DFT results

GGA-PBEsol run on MgPb2SnTe2S2 in P2/m finished: G_Hill = 26.87 GPa, aggregate Young's modulus Y (VRH) = 68.84 GPa, frequency of the highest optical mode at Γ in the computed cell = 240.2 cm⁻¹, Poisson's ratio from the Hill-averaged bulk and shear moduli = 0.281, longitudinal wave velocity of the polycrystalline aggregate = 3.640 km s⁻¹, shear sound speed (polycrystalline) = 2.009 km s⁻¹
rigid-ion Morse (force field) run on Ge2TiSiO8 in Pmmm finished: G_Hill = 147.7 GPa, aggregate Young's modulus Y (VRH) = 375.7 GPa, Poisson's ratio from the Hill-averaged bulk and shear moduli = 0.272, longitudinal wave velocity of the polycrystalline aggregate = 9.571 km s⁻¹, shear sound speed (polycrystalline) = 5.356 km s⁻¹, elastic-constant Debye temperature TD = 841.4 K
PET-OMAD-S (machine-learned potential) run on SnC3Si6 in Cm finished: G_Hill = 72.94 GPa, aggregate Young's modulus Y (VRH) = 183.2 GPa, frequency of the highest optical mode at Γ in the computed cell = 878.4 cm⁻¹, Poisson's ratio from the Hill-averaged bulk and shear moduli = 0.256, longitudinal wave velocity of the polycrystalline aggregate = 7.875 km s⁻¹, shear sound speed (polycrystalline) = 4.511 km s⁻¹
GGA-PBEsol run on AuInGa4Se8 in P-42m finished: G_Hill = 18.86 GPa, aggregate Young's modulus Y (VRH) = 48.94 GPa, elastic modulus C11 = 63.32 GPa, elastic modulus C12 = 44.43 GPa, elastic modulus C13 = 27.15 GPa, elastic modulus C33 = 49.03 GPa
SevenNet-0 (machine-learned potential) run on ordered CrTe0.75Se1.25 in R3 finished: G_Hill = 37.34 GPa, aggregate Young's modulus Y (VRH) = 94.25 GPa, frequency of the highest optical mode at Γ in the computed cell = 214.5 cm⁻¹, energy relative to the composition-weighted average of CrSe2 and CrTe2 in their Pa-3 forms = 1.342 meV/atom, Poisson's ratio from the Hill-averaged bulk and shear moduli = 0.262, longitudinal wave velocity of the polycrystalline aggregate = 4.215 km s⁻¹
MACE-MPA-0 (machine-learned potential) run on Zr4AuAg in P4/mmm finished: G_Hill = 37.70 GPa, aggregate Young's modulus Y (VRH) = 101.7 GPa, elastic modulus C11 = 177.4 GPa, elastic modulus C12 = 75.96 GPa, elastic modulus C13 = 103.7 GPa, elastic modulus C33 = 112.5 GPa
MACE-MPA-0 (machine-learned potential) run on Ga6NP4As in P3m1 finished: G_Hill = 34.92 GPa, aggregate Young's modulus Y (VRH) = 90.99 GPa, elastic modulus C11 = 117.6 GPa, elastic modulus C12 = 59.65 GPa, elastic modulus C13 = 43.77 GPa, elastic modulus C33 = 165.4 GPa
PET-OMAD-S (machine-learned potential) run on RbTlI2 in R-3m finished: G_Hill = 5.47 GPa, aggregate Young's modulus Y (VRH) = 14.50 GPa, Poisson's ratio from the Hill-averaged bulk and shear moduli = 0.325, longitudinal wave velocity of the polycrystalline aggregate = 2.034 km s⁻¹, shear sound speed (polycrystalline) = 1.037 km s⁻¹, elastic-constant Debye temperature TD = 97.73 K